Simulation summary

compound & space group & method & remark & result \\
\hline
orthorhombic C6CrSi4Ti & Pmm2, #25 & GGA-PBEsol & - & unit-cell volume 129.2 Å³; number of formula units Z 1 \\
4H-SnS2 & P63mc & PBEsol+D3 & doubtful: it relaxed to a cell whose proportions differ from the given one's by over 8% & unit-cell volume 130.9 Å³; number of atoms in the cell 6 \\
tetragonal CuGa4InTe8 & P-42m, #111 & r2SCAN+rVV10 & - & unit-cell volume 427.5 Å³; number of formula units Z 1 \\
tetragonal Fe3Hf4Rh & P4/mmm, #123 & r²SCAN & - & unit-cell volume 127.5 Å³; number of atoms in the cell 8 \\